DFT results

* NaCl-type ThGe(100)/cubic HfPdSn(110) interface: r2SCAN+rVV10 (remark: this method failed a lab check: work of separation) work of separation 2.46 J/m²
* NaPr(SeO₄)₂ [P1̄], Na-on-Pr antisite defect (NaPr): HSE06 (remark: further charges may be stable; 4f levels left out) transition level above valence band (-1/-2) 1.50 eV, transition level below conduction band (-1/-2) 4.28 eV